First-principles data

Task: estimate the HSE06 result for La2Cs2SeSTe2 (Pm).
Answer: conventional cell volume 310.3 Å³ and number of formula units Z 1